{"compound": "PtRhTe2", "space_group": "R3m", "method": "r2SCAN+rVV10", "C_abs/V of a small sphere in water (400–700 nm) [μm²/μm³]": 19, "C_abs/V of a small sphere in water (700–1350 nm) [μm²/μm³]": 5.3}
{"compound": "MgAl2SiN4", "space_group": "I-42m", "method": "r²SCAN", "maximum longitudinal piezoelectric stress coefficient [C/m²]": 0.71, "max. longitudinal piezo coefficient d [pC/N]": 2.0, "largest shear component of the piezoelectric strain tensor [pC/N]": 5.2, "magnitude of the hydrostatic piezoelectric strain constant [pC/N]": 0.0, "piezoelectric voltage constant g_33 maximized over crystal orientation [mV m/N]": 27.5, "largest electromechanical coupling k_t² [%]": 1.6}